First-principles data

Within LDA, FInSe (space group C2/m, monoclinic) is found to have a theoretical minimum direct band gap of 1.102 eV. Within MACE-MPA-0 (machine-learned potential), Cd2InSbO6 (space group R3) (+1.5% uniaxial strain along [0001]) is found to have a volume per atom of 13.1 Å3/atom. Zn on the Mg site (ZnMg) in ordered Mg0.5Zn0.5Se (space group P-4m2, tetragonal) (at the chemical potential limit most favorable to the defect) was studied in r2SCAN+rVV10 with HSE06 band edges, where its charge-state +2 formation energy (EF at the VB maximum) equals 0.53 eV, its charge-state +1 formation energy (EF at the VB maximum) equals 0.30 eV and its charge-state 0 formation energy (EF at the VB maximum) equals -0.04 eV. Within r²SCAN, YNi4Pt8 (space group I4/mmm) is found to have a magnetization M of 0.43 μB per atom.